| formula | space group | functional | N(E$_F$) [per eV per atom] |
|---|---|---|---|
| Y-Fe-Zn compound Y$_4$FeZn | C2/c, No. 15 | DFT-r2SCAN | 0.67 |
| YPd2Zn10 | Fmmm | DFT-r2SCAN | 0.42 |
| iridium silicide (Ir$_2$Si$_3$) | P6$_3$/mmc, No. 194 | DFT-r2SCAN | 0.29 |
| Sr-Pt-Ag-Au compound Sr$_8$PtAgAu$_2$ | P2/m, No. 10 | DFT-r2SCAN | 0.51 |